Calculated properties

At the PBEsol level, Co2Pd3Fe in Pmm2 (-1.5% uniaxial strain along [001]) shows an average DOS within approximately ±0.2 eV of the Fermi level of 0.997 states/eV per atom, a near-EF spin polarization of -72.99 % and a largest single-site spin moment (m_max) of 3.020 μB.
According to r²SCAN+U, thallium plutonium chloride (Tl3PuCl6) in P2_1/c has a formation energy per atom of -1.70 eV/atom.
At the r2SCAN level, TcCeAsN in P4/nmm shows an electron occupation of the 5d subshell per cerium atom of 1.8, a centroid of the occupied Ce 5d PDOS (EF = 0) of -3.43 eV, an electron occupation of the 4f subshell per cerium atom of 1.0, a centroid of the occupied Ce 4f PDOS (EF = 0) of -1.90 eV, an electron occupation of the 4d subshell per technetium atom of 6.2 and a centroid of the occupied Tc 4d PDOS (EF = 0) of -2.46 eV.
According to r2SCAN, Li7N2Cl in R-3m has an average electron effective mass of 0.46 mₑ.
At the r2SCAN level, silver oxide (Ag3O) in P-31m shows a phonon energy ħω below which 50% of the resistivity ρ(77 K) arises of 9.5 meV.
At the r²SCAN+rVV10 level, C8H10CuN8O6 in P-1 shows a mean Bader effective charge QB of Cu of 1.16 e, a mean Bader effective charge QB of C of 0.71 e, a mean Bader effective charge QB of O of -0.55 e, a mean Bader effective charge QB of N of -0.76 e and a mean Bader effective charge QB of H of 0.26 e.
At the r2SCAN level, scandium copper aluminum germanide (Sc3CuAl3Ge2) in P-62m shows a σ_abs/V for a small spherical nanoparticle in water at λ = 400–700 nm of 13 μm²/μm³ and a σ_abs/V for a small spherical nanoparticle in water at λ = 700–1350 nm of 4.1 μm²/μm³.
At the r²SCAN + spin-orbit coupling level, carlinite (Tl2S) shows a spin splitting of the valence band of 0.00 meV and a spin splitting ΔCB of 30 meV.